- CdZnSiTe4 (I-4): r²SCAN+rVV10 density ρ 5.34 g cm⁻³, cohesive energy 2.87 eV atom⁻¹
- Tl6IO12 (R-3): r2SCAN density ρ 9.65 g cm⁻³, energy relative to competing phases -41 meV per atom, cohesive energy 3.23 eV atom⁻¹, D(EF) 0.06 per eV per atom
- GdInPd4 (F-43m): PBEsol density ρ 10.96 g cm⁻³, mean NN distance 2.800 angstrom, a-axis length 7.506 angstrom, average bond length from Pd to its 6 closest atoms 2.654 angstrom
- HgCd4S5 (I-4): r²SCAN+rVV10 density ρ 5.35 g cm⁻³, energy relative to competing phases 12 meV per atom, cohesive energy 2.81 eV atom⁻¹ [lab value: HgCd4S5 (phase not stated): density 5.492 g/cm³ (orthorhombic, calculated from X-ray cell)]
- AlNZn (P3m1): r2SCAN density ρ 4.82 g cm⁻³, energy relative to competing phases 59 meV per atom, cohesive energy 4.31 eV atom⁻¹, D(EF) 0.10 per eV per atom
- a-Sn18.8In17.4O63.8: r²SCAN+rVV10 (remark: a learned potential made the glass) density ρ 6.696 g cm⁻³, Young's modulus of elasticity 123.389 GPa, mean cation coordination number 5.827, avg. bond length 2.110 angstrom, energy of formation -1.778 eV atom⁻¹
- YSc2O4 (Cmcm): r2SCAN density ρ 4.86 g cm⁻³, energy relative to competing phases 32 meV per atom, cohesive energy 7.01 eV atom⁻¹, D(EF) 0.14 per eV per atom
- Ga3La5Ni2 (Cmcm): r2SCAN density ρ 6.81 g cm⁻³
- SnSe (Cmc21): r²SCAN+rVV10 density ρ 6.026 g cm⁻³, mean NN distance 2.732 angstrom, a-axis length 4.190 angstrom, unit-cell parameter b 11.73 angstrom, c lattice constant 4.434 angstrom, average nearest-neighbor distance at the 4-coordinate Sn site 2.922 angstrom [lab value: SnSe (Pnma): density 6.18 g/cm³ (theoretical (fully dense) density)]
- InTe (P63/mmc): r²SCAN+rVV10 density ρ 6.72 g cm⁻³, cohesive energy 2.95 eV atom⁻¹, D(EF) 0.309 per eV per atom [lab value: InTe (I4/mcm): density 6.29 g/cm³ (298 K)]
- a-Si–La–Al–O–N (23.6 at.% Si, 10.2 at.% La, 6.9 at.% Al, 32.7 at.% O and 26.7 at.% N): r²SCAN+rVV10 (remark: a learned potential made the glass) density ρ 3.996 g cm⁻³, Young's modulus of elasticity 118.752 GPa, mean cation coordination number 4.800, avg. bond length 2.048 angstrom, energy of formation -2.333 eV atom⁻¹
- AuHfZn2 (Fm-3m): r2SCAN density ρ 12.97 g cm⁻³, mean NN distance 2.761 angstrom, a-axis length 6.376 angstrom, average nearest-neighbor distance at the 8-coordinate Hf site 2.761 angstrom
- a-GeSbTeS (atomic ratio Ge:Sb:Te:S = 20:9:41.9:29.1): a learned potential density ρ 4.530 g cm⁻³, number of atoms per unit volume 30.908 atoms/nm³, mean number of nearest neighbours per atom 2.607
- CuLuO4Zn2 (R-3m): r2SCAN density ρ 6.91 g cm⁻³, energy relative to competing phases 33 meV per atom, cohesive energy 4.90 eV atom⁻¹
- CsO6V3 (P21/m): r2SCAN density ρ 4.01 g cm⁻³, energy relative to competing phases 72 meV per atom, cohesive energy 5.72 eV atom⁻¹
- Heusler Ag2InLa: r2SCAN density ρ 8.35 g cm⁻³, energy relative to competing phases 15 meV per atom, cohesive energy 3.42 eV atom⁻¹, D(EF) 0.36 per eV per atom